DFT-r2SCAN predicts that the (104) surface of Ru3PdGa4 [P4/mmm] has a surface energy of 1.7 J/m².

DFT-r2SCAN predicts that the (0001) YZrOs₄ surface [#186] has a surface energy of 2.5 J/m².

DFT-r2SCAN gives the (011̄2) SmAgO₂ surface [#166] a surface energy of 0.7 J/m².

DFT-r2SCAN predicts that the (211) IrHgIn₃ surface [#221] has a surface energy of 0.8 J/m².

r²SCAN+rVV10 gives the (112̄0) SbTe₂ surface [#164] (remark: perhaps lowered by a distortion) a surface energy of 0.3 J/m².

DFT-PBEsol predicts that the (100) Zr₃Sb surface [#86] has a surface energy of 1.7 J/m².

DFT-r2SCAN predicts that the (111) Sc₂Ni₃Si₄ surface [#64] (spin polarisation off) has a surface energy of 1.8 J/m².

r²SCAN+rVV10 predicts that the (101) CuHg₂AlS₄ surface [#121] has a surface energy of 0.5 J/m².

DFT-r2SCAN predicts that the (001) CaIn₃Bi₂ surface [#15] (4.5-Å-thick slab) has a surface energy of 0.5 J/m².

DFT-r2SCAN predicts that the (11-21) surface of GdRh3B2 [P6/mmm] (ending in half a plane of Rh over GdRh2B2) has a surface energy of 1.9 J/m².

DFT-r2SCAN predicts that the (101̄3) ordered In₀.₅Al₀.₅Te surface [#186] (remark: may be polar) has a surface energy of 0.4 J/m².

r²SCAN+rVV10 predicts that the (102) surface of Mg2TeS [I-42d] has a surface energy of 0.6 J/m².

PET-OMAD-S (machine-learned potential) gives the (001) surface of CsTl2NbTe4 [I-42m] (4.5 Å film) a surface energy of 0.1 J/m².

DFT (LDA) predicts that the (112̄0) Zr₄SnC₂Sb surface [#187] (6.7-Å-thick slab) (remark: doubtful: it includes the strain energy of another functional's geometry) has a surface energy of 2.1 J/m².

DFT-r2SCAN predicts that the (110) Rb₂Co₂NiS₄ surface [#69] (4.9-Å-thick slab) has a surface energy of 0.7 J/m².

DFT-r2SCAN predicts that the (110) surface of CoCr2Se4 [C2/m] (ending in Se over Cr) has a surface energy of 0.8 J/m².